DFT results

According to the study of a defect (r²SCAN, along one configuration coordinate), Ni on Ga's site in beta-Ga2O3 in C2/m has a full width at half-maximum (FWHM) of the defect-related PL band at 300 K of 0.60 eV and a Huang-Rhys factor of the defect of 13.3.

At the the study of a defect (r²SCAN+rVV10, along one configuration coordinate) level, Sn on Se's site in Cd2TeSe in P-4m2 shows a full width at half-maximum (FWHM) of the defect-related PL band at 300 K of 0.27 eV and a Huang-Rhys factor of the defect of 17.7.

At the the study of a defect (r²SCAN, along one configuration coordinate) level, P replacing S in Ga1 Rb1 S5 Zn3 in C2/c shows a full width at half-maximum (FWHM) of the defect-related PL band at 300 K of 0.36 eV and a Huang-Rhys factor of the defect of 11.2.

According to the study of a defect (r²SCAN, along one configuration coordinate), Mn replacing Te in O4 S1 Te1 in Cc has a full width at half-maximum (FWHM) of the defect-related PL band at 300 K of 0.77 eV and a Huang-Rhys factor of the defect of 21.0.